Computed values

orthorhombic RbKS in Pnma, No. 62, excess electron self-trapped as a small polaron by r2SCAN+rVV10 (remark: no self-trapped carrier was found) → polaron binding energy 0.00 eV
trigonal Sc4In2O9 in P-3c1, No. 165, small hole polaron by r2SCAN → polaron binding energy 0.41 eV, energy level above the valence band maximum 1.37 eV, strain energy of the distorted lattice 0.96 eV, activation energy for hopping 0.11 eV
monoclinic C8H4F3N in P21/c, No. 14, excess electron self-trapped as a small polaron by r2SCAN+rVV10 → polaron binding energy 0.37 eV, energy level below the conduction band minimum 0.78 eV, strain energy of the distorted lattice 0.41 eV
PbFCl-type NdSF, small hole polaron by r2SCAN → polaron binding energy 0.08 eV, energy level above the valence band maximum 0.63 eV, strain energy of the distorted lattice 0.55 eV
AgCu2AsS4 in I-42m, self-trapped hole by r2SCAN (remark: no self-trapped carrier was found) → polaron binding energy 0.00 eV
orthorhombic Ca2PdO4 in Pbam, No. 55, excess electron self-trapped as a small polaron by r2SCAN → polaron binding energy 0.42 eV, energy level below the conduction band minimum 1.13 eV, strain energy of the distorted lattice 0.71 eV, activation energy for hopping 0.15 eV
monoclinic ordered Hf0.5Ti0.5O2 in P2/c, No. 13, small hole polaron by r2SCAN → polaron binding energy 0.46 eV, energy level above the valence band maximum 1.43 eV, strain energy of the distorted lattice 0.97 eV, activation energy for hopping 0.13 eV
monoclinic SbSe2 in C2/m, No. 12, small hole polaron by r2SCAN+rVV10 (remark: no self-trapped carrier was found) → polaron binding energy 0.00 eV
monoclinic Ba2CaUO6 in C2/m, No. 12, excess electron self-trapped as a small polaron by r2SCAN → polaron binding energy 0.79 eV, energy level below the conduction band minimum 1.58 eV, strain energy of the distorted lattice 0.79 eV
BaBiBS4 in C2/m, self-trapped electron by r2SCAN → polaron binding energy 0.56 eV, energy level below the conduction band minimum 1.94 eV, strain energy of the distorted lattice 1.38 eV
CsAgCl2 in Cmcm, self-trapped electron by r2SCAN+rVV10 (remark: no self-trapped carrier was found) → polaron binding energy 0.00 eV
rhombohedral SrAl2Sb2O7 in R32, No. 155, small hole polaron by r2SCAN → polaron binding energy 0.55 eV, energy level above the valence band maximum 1.49 eV, strain energy of the distorted lattice 0.94 eV, activation energy for hopping 0.16 eV